Sr₅BaO₆ (space group No. 12) by r²SCAN → phonon free energy at 50 K 39 meV/atom, phonon free energy at 100 K 36 meV/atom, phonon free energy at 200 K 21 meV/atom, phonon free energy at 298 K -4 meV/atom, phonon free energy at 600 K -123 meV/atom, phonon free energy at 1000 K -340 meV/atom
CeScO3 (space group Pnma) by r2SCAN+U → phonon free energy at 50 K 57 meV/atom, phonon free energy at 100 K 56 meV/atom, phonon free energy at 200 K 45 meV/atom, phonon free energy at 298 K 27 meV/atom, phonon free energy at 600 K -67 meV/atom, phonon free energy at 1000 K -249 meV/atom
TmPO4 (space group I41/amd) by r²SCAN → phonon free energy at 50 K 90 meV/atom, phonon free energy at 100 K 89 meV/atom, phonon free energy at 200 K 81 meV/atom, phonon free energy at 298 K 68 meV/atom, phonon free energy at 600 K -5 meV/atom, phonon free energy at 1000 K -154 meV/atom
pyrochlore Ru₂Cd₂O₇ by r²SCAN → phonon free energy at 50 K 61 meV/atom, phonon free energy at 100 K 59 meV/atom, phonon free energy at 200 K 48 meV/atom, phonon free energy at 298 K 29 meV/atom, phonon free energy at 600 K -65 meV/atom, phonon free energy at 1000 K -246 meV/atom
AuMgO₂ (space group No. 65) by r²SCAN → phonon free energy at 50 K 60 meV/atom, phonon free energy at 100 K 58 meV/atom, phonon free energy at 200 K 48 meV/atom, phonon free energy at 298 K 30 meV/atom, phonon free energy at 600 K -63 meV/atom, phonon free energy at 1000 K -243 meV/atom
YSbF₈ (space group No. 11) by r²SCAN → phonon free energy at 50 K 55 meV/atom, phonon free energy at 100 K 53 meV/atom, phonon free energy at 200 K 41 meV/atom, phonon free energy at 298 K 20 meV/atom, phonon free energy at 600 K -82 meV/atom, phonon free energy at 1000 K -273 meV/atom
indium(III) selenide (In₂Se₃) (space group No. 12) by r2SCAN+rVV10 → phonon free energy at 50 K 22 meV/atom, phonon free energy at 100 K 15 meV/atom, phonon free energy at 200 K -11 meV/atom, phonon free energy at 298 K -49 meV/atom, phonon free energy at 600 K -209 meV/atom, phonon free energy at 1000 K -481 meV/atom
Ti₅Ge₄ (space group No. 62) by r²SCAN → phonon free energy at 50 K 39 meV/atom, phonon free energy at 100 K 37 meV/atom, phonon free energy at 200 K 24 meV/atom, phonon free energy at 298 K 0.0 meV/atom, phonon free energy at 600 K -114 meV/atom, phonon free energy at 1000 K -324 meV/atom
V₂La₅O₁₂ (space group No. 5) by r2SCAN+U → phonon free energy at 50 K 58 meV/atom, phonon free energy at 100 K 56 meV/atom, phonon free energy at 200 K 45 meV/atom, phonon free energy at 298 K 27 meV/atom, phonon free energy at 600 K -69 meV/atom, phonon free energy at 1000 K -251 meV/atom
Sn₃GeTe₄ (space group No. 160) by r2SCAN+rVV10 → phonon free energy at 50 K 14 meV/atom, phonon free energy at 100 K 5 meV/atom, phonon free energy at 200 K -28 meV/atom, phonon free energy at 298 K -73 meV/atom, phonon free energy at 600 K -256 meV/atom, phonon free energy at 1000 K -559 meV/atom
Ga₃Co₅ (space group No. 65) by r²SCAN → phonon free energy at 50 K 36 meV/atom, phonon free energy at 100 K 34 meV/atom, phonon free energy at 200 K 20 meV/atom, phonon free energy at 298 K -5 meV/atom, phonon free energy at 600 K -123 meV/atom, phonon free energy at 1000 K -339 meV/atom
Ag6BiF12 (space group P-1) by r²SCAN → phonon free energy at 50 K 32 meV/atom, phonon free energy at 100 K 27 meV/atom, phonon free energy at 200 K 5 meV/atom, phonon free energy at 298 K -27 meV/atom, phonon free energy at 600 K -167 meV/atom, phonon free energy at 1000 K -413 meV/atom
RuSrF₆ (space group No. 2) by r²SCAN → phonon free energy at 50 K 51 meV/atom, phonon free energy at 100 K 49 meV/atom, phonon free energy at 200 K 35 meV/atom, phonon free energy at 298 K 12 meV/atom, phonon free energy at 600 K -96 meV/atom, phonon free energy at 1000 K -297 meV/atom
Hf₃InF₁₅ (space group No. 167) by r²SCAN → phonon free energy at 50 K 54 meV/atom, phonon free energy at 100 K 52 meV/atom, phonon free energy at 200 K 42 meV/atom, phonon free energy at 298 K 22 meV/atom, phonon free energy at 600 K -76 meV/atom, phonon free energy at 1000 K -262 meV/atom
Mo₂CrSe₂S₄ (space group No. 160) by r2SCAN+rVV10 → phonon free energy at 50 K 48 meV/atom, phonon free energy at 100 K 46 meV/atom, phonon free energy at 200 K 35 meV/atom, phonon free energy at 298 K 14 meV/atom, phonon free energy at 600 K -88 meV/atom, phonon free energy at 1000 K -282 meV/atom
BaZnSi3O8 (space group P-1) by r²SCAN → phonon free energy at 50 K 87 meV/atom, phonon free energy at 100 K 85 meV/atom, phonon free energy at 200 K 75 meV/atom, phonon free energy at 298 K 59 meV/atom, phonon free energy at 600 K -22 meV/atom, phonon free energy at 1000 K -181 meV/atom
ZnPr₂BaS₅ (space group No. 140) by r²SCAN → phonon free energy at 50 K 30 meV/atom, phonon free energy at 100 K 26 meV/atom, phonon free energy at 200 K 6 meV/atom, phonon free energy at 298 K -26 meV/atom, phonon free energy at 600 K -164 meV/atom, phonon free energy at 1000 K -407 meV/atom
Cd4Be3Si3O12Te (space group P-43n) by r²SCAN → phonon free energy at 50 K 84 meV/atom, phonon free energy at 100 K 82 meV/atom, phonon free energy at 200 K 73 meV/atom, phonon free energy at 298 K 57 meV/atom, phonon free energy at 600 K -24 meV/atom, phonon free energy at 1000 K -184 meV/atom
Sc₄N₂Se₃ (space group No. 12) by r²SCAN → phonon free energy at 50 K 48 meV/atom, phonon free energy at 100 K 46 meV/atom, phonon free energy at 200 K 33 meV/atom, phonon free energy at 298 K 10 meV/atom, phonon free energy at 600 K -99 meV/atom, phonon free energy at 1000 K -300 meV/atom
CrScCu₂O₄ (space group No. 164) by r2SCAN+U → phonon free energy at 50 K 66 meV/atom, phonon free energy at 100 K 64 meV/atom, phonon free energy at 200 K 54 meV/atom, phonon free energy at 298 K 37 meV/atom, phonon free energy at 600 K -52 meV/atom, phonon free energy at 1000 K -225 meV/atom
CrBeCsSe₃ (space group No. 63) by r2SCAN+rVV10 → phonon free energy at 50 K 35 meV/atom, phonon free energy at 100 K 30 meV/atom, phonon free energy at 200 K 10 meV/atom, phonon free energy at 298 K -20 meV/atom, phonon free energy at 600 K -156 meV/atom, phonon free energy at 1000 K -393 meV/atom
SrFe₃P₃O₁₂ (space group No. 74) by r2SCAN+U → phonon free energy at 50 K 86 meV/atom, phonon free energy at 100 K 85 meV/atom, phonon free energy at 200 K 77 meV/atom, phonon free energy at 298 K 63 meV/atom, phonon free energy at 600 K -13 meV/atom, phonon free energy at 1000 K -165 meV/atom
FeSc2SnO6 (space group P1) by r2SCAN+U → phonon free energy at 50 K 66 meV/atom, phonon free energy at 100 K 65 meV/atom, phonon free energy at 200 K 57 meV/atom, phonon free energy at 298 K 42 meV/atom, phonon free energy at 600 K -40 meV/atom, phonon free energy at 1000 K -205 meV/atom
Fe₂UGe₂ (space group No. 139) by r²SCAN → phonon free energy at 50 K 29 meV/atom, phonon free energy at 100 K 24 meV/atom, phonon free energy at 200 K 2 meV/atom, phonon free energy at 298 K -31 meV/atom, phonon free energy at 600 K -174 meV/atom, phonon free energy at 1000 K -423 meV/atom
VFeP (space group Pnma) by r²SCAN → phonon free energy at 50 K 55 meV/atom, phonon free energy at 100 K 54 meV/atom, phonon free energy at 200 K 45 meV/atom, phonon free energy at 298 K 29 meV/atom, phonon free energy at 600 K -62 meV/atom, phonon free energy at 1000 K -239 meV/atom
chalcopyrite zinc tin arsenide by r2SCAN+rVV10 → phonon free energy at 50 K 29 meV/atom, phonon free energy at 100 K 24 meV/atom, phonon free energy at 200 K 3 meV/atom, phonon free energy at 298 K -29 meV/atom, phonon free energy at 600 K -171 meV/atom, phonon free energy at 1000 K -418 meV/atom
FeY₃O₆ (space group No. 36) by r2SCAN+U → phonon free energy at 50 K 62 meV/atom, phonon free energy at 100 K 61 meV/atom, phonon free energy at 200 K 52 meV/atom, phonon free energy at 298 K 36 meV/atom, phonon free energy at 600 K -52 meV/atom, phonon free energy at 1000 K -224 meV/atom
SnRb₂O₂ (space group No. 19) by r²SCAN → phonon free energy at 50 K 35 meV/atom, phonon free energy at 100 K 29 meV/atom, phonon free energy at 200 K 6 meV/atom, phonon free energy at 298 K -28 meV/atom, phonon free energy at 600 K -171 meV/atom, phonon free energy at 1000 K -420 meV/atom
NbO(AsO4) (space group P4/n) by r²SCAN → phonon free energy at 50 K 78 meV/atom, phonon free energy at 100 K 76 meV/atom, phonon free energy at 200 K 68 meV/atom, phonon free energy at 298 K 53 meV/atom, phonon free energy at 600 K -27 meV/atom, phonon free energy at 1000 K -187 meV/atom
stannite-type ZnCu₂GeTe₄ by r2SCAN+rVV10 → phonon free energy at 50 K 23 meV/atom, phonon free energy at 100 K 17 meV/atom, phonon free energy at 200 K -8 meV/atom, phonon free energy at 298 K -44 meV/atom, phonon free energy at 600 K -199 meV/atom, phonon free energy at 1000 K -465 meV/atom
GaRbPH (space group No. 156) by r²SCAN → phonon free energy at 50 K 71 meV/atom, phonon free energy at 100 K 67 meV/atom, phonon free energy at 200 K 50 meV/atom, phonon free energy at 298 K 24 meV/atom, phonon free energy at 600 K -90 meV/atom, phonon free energy at 1000 K -295 meV/atom
GaCoGe (space group No. 129) by r²SCAN → phonon free energy at 50 K 33 meV/atom, phonon free energy at 100 K 30 meV/atom, phonon free energy at 200 K 14 meV/atom, phonon free energy at 298 K -13 meV/atom, phonon free energy at 600 K -138 meV/atom, phonon free energy at 1000 K -364 meV/atom